Calculated properties

Crystal	Symmetry	Functional	Result
Sr2ScCrO6	C2/m	r2SCAN+U	magnetisation 0.097 T
Sc2Co5ZnB2	P4/mbm	r²SCAN	magnetisation 0.032 T; spin polarisation at Fermi level -10 %
RaVSeS2	Amm2	r2SCAN+rVV10	magnetisation 0.098 T; spin polarisation at Fermi level 93 %
KNa2UF6	R3	r2SCAN+U	magnetisation 0.22 T